Simulation summary

CsPuCl4 [P2_1/c, no. 14] by r2SCAN+U -> absolute value of the spin moment μ_S at the Pu site (SOC included) 4.53 Bohr magnetons, spin contribution to the total magnetic moment with SOC 4.86 μB per formula unit
Na3PaTi2S6 [C2/m, no. 12] by r²SCAN -> absolute value of the spin moment μ_S at the Pa site (SOC included) 0.38 Bohr magnetons, absolute value of the spin moment μ_S at the Ti site (SOC included) 1.11 Bohr magnetons
KTlPaBr6 [P-31c, no. 163] by r2SCAN+rVV10 -> absolute value of the spin moment μ_S at the Pa site (SOC included) 0.90 Bohr magnetons, spin contribution to the total magnetic moment with SOC 0.93 μB per formula unit
TlGdCu2F8 [I422] by r²SCAN -> absolute value of the spin moment μ_S at the Gd site (SOC included) 6.86 Bohr magnetons, absolute value of the spin moment μ_S at the Cu site (SOC included) 0.76 Bohr magnetons, spin contribution to the total magnetic moment with SOC 8.97 μB per formula unit
Fe(TeO3)F [P21/c] by r2SCAN+U -> absolute value of the spin moment μ_S at the Fe site (SOC included) 3.99 Bohr magnetons
La2Mg4CoPt [Amm2, no. 38] by r²SCAN -> absolute value of the spin moment μ_S at the Co site (SOC included) 1.64 Bohr magnetons, spin contribution to the total magnetic moment with SOC 1.29 μB per formula unit
Os2OCl8 [C2/m] by r2SCAN+rVV10 -> absolute value of the spin moment μ_S at the Os site (SOC included) 0.82 Bohr magnetons
Mn2Rh3Sn [Cmmm] by r²SCAN -> absolute value of the spin moment μ_S at the Mn site (SOC included) 4.01 Bohr magnetons, absolute value of the spin moment μ_S at the Rh site (SOC included) 0.47 Bohr magnetons, spin contribution to the total magnetic moment with SOC 9.41 μB per formula unit